| compound | space group | system | functional | result |
|---|---|---|---|---|
| MnSc₂Se₄ (manganese scandium selenide) | No. 227 | neutral V_Se, Se-rich | DFT-r2SCAN | unrelaxed formation energy 4.63 eV |
| SrPd₂P₂ (strontium palladium phosphide) | No. 139 | neutral V_Sr, Sr-rich | DFT-r2SCAN | unrelaxed formation energy 3.78 eV; change of net moment 0.0 μB |
| Ir₄Si₅ (iridium silicide) | No. 11 | neutral V_Ir, site 2e at 0.3 0.25 0.5, Ir-rich | DFT-r2SCAN | unrelaxed formation energy 2.88 eV; change of net moment 0.0 μB |
| double perovskite Ba₂ZnOsO₆ | - | neutral V_Zn, Zn-rich | DFT-r2SCAN | unrelaxed formation energy 3.63 eV; change of net moment -2 μB |
| Ge₂SiS₄ | No. 14 | neutral V_S, site 4e at 0.07 0.19 0.6, S-rich | r2SCAN+rVV10 | unrelaxed formation energy 2.84 eV; change of net moment 0.0 μB |
| double perovskite Sr₂InTaO₆ | - | neutral V_In, In-rich | DFT-r2SCAN | unrelaxed formation energy 10.75 eV; change of net moment 1 μB |
| YRh₂B₂C | No. 139 | neutral V_B, B-rich | DFT-r2SCAN | unrelaxed formation energy 4.14 eV; change of net moment 0.0 μB |
| L12 ScPd₃ | No. 221 | neutral V_Sc, Sc-rich | DFT-r2SCAN | unrelaxed formation energy 4.96 eV; change of net moment 0.0 μB |